DFT (r2SCAN) gives a (111) slab of yttrium magnesium hafnium oxide Y2MgHfO6 (space group P21/c) (terminated by O over 2 O, O and O) a filled surface states above valence top of 0.56 eV, an empty surface states below conduction bottom of 0.39 eV and a tensile surface stress averaged over directions of 0.9 N/m.

DFT (r2SCAN) predicts that a (001) slab of CdGeN2 (space group I-42d) (terminated by half a layer of N over CdGe) has a filled surface states above valence top of 0.59 eV, an empty surface states below conduction bottom of 0.15 eV and a tensile surface stress averaged over directions of 1.1 N/m.